| compound | space group | system | functional | remark | net spin moment [μB/atom] |
|---|---|---|---|---|---|
| GdZn3As3 | P63/mmc | - | r2SCAN | - | 0.00 |
| Ca2CoWO6 | P21/c | spins alternating (001) planes | PBEsol | - | 0.00 |
| TlHgMn2Cl8 | P-1, triclinic | - | r²SCAN+U+rVV10 | - | 0.75 |
| Mo3Sb5Te2 | I4/mmm, tetragonal | - | r²SCAN+rVV10 | - | 0.00 |
| NaCuMnTe2 | P3m1, trigonal | - | vdW-DF-C09 | - | 1.00 |
| Mn3Ge5 | P-4n2, tetragonal | - | r2SCAN | - | 0.00 |
| NaCa2 | P-3m1, trigonal | - | r2SCAN | the magnetic order is undecided | 0.05 |
| Zr3Ru4Al12 | P63/mmc | - | r2SCAN | - | 0.00 |
| Pb3Se4 | Pm-3m, cubic | - | r²SCAN+rVV10 | - | 0.00 |
| Gd2O2ICl | P4mm | - | r²SCAN+rVV10 | - | 0.00 |
| Fe4CoIn2 | R-3m, rhombohedral | - | PBEsol | - | 1.44 |
| BiTcO5 | P-1, triclinic | - | rev-vdW-DF2 | - | 0.00 |
| CuCrF5 | C2/m, monoclinic | - | r²SCAN+U | - | 0.00 |
| CuHg2AlTe4 | Pmn2_1, orthorhombic | - | r2SCAN | - | 0.00 |
| TlMnAuS2 | Cmme, orthorhombic | - | r2SCAN | - | 0.00 |
| AgCuTiTe3 | C2/m | - | r²SCAN+rVV10 | - | 0.00 |
| RhO2F6 | P-1, triclinic | - | PBEsol+SOC | - | 0.11 |
| MgCoPdO3 | C2/c, monoclinic | - | r²SCAN+U | - | 0.00 |
| srebrodolskite (dicalcium ferrite) | - | - | vdW-DF3-opt2 | in its own antiferromagnetic order | 0.00 |
| Nb14WFe | P4/mmm, tetragonal | - | r2SCAN | - | 0.06 |
| (101) Co2Ni3 surface | I4/mmm, tetragonal | film thickness 9.7 Å | PBEsol | - | 1.10 |
| LiZn2GeO4 | I-42m, tetragonal | - | r2SCAN | - | 0.00 |
| (0001) Fe2Co2Al surface | R-3m, rhombohedral | film thickness 4.1 Å | r2SCAN | - | 1.72 |
| HfMoB2 | Amm2 | - | r2SCAN | - | 0.00 |
| Sr3GaO2 | Pnma, orthorhombic | - | r2SCAN | - | 0.00 |
| La3AlCrTe7 | P6_3, hexagonal | - | r2SCAN | the magnetic order is undecided | 0.33 |
| Cu5Ti6Ta6O29(OH) | P1, triclinic | - | r2SCAN | - | 0.00 |
| Sc6Mg2C | Fm-3m | - | r2SCAN | - | 0.06 |
| Mn2Rh3Pt4 | C2/m, monoclinic | - | r2SCAN | - | 0.00 |
| Sc2TiZn3 | P4/mmm, tetragonal | - | r2SCAN | - | 0.00 |
| SrGd2O4 | Fd-3m, cubic | - | r2SCAN | - | 0.00 |
| Fe14AlGe | Cmmm, orthorhombic | - | HSE12 | - | 2.39 |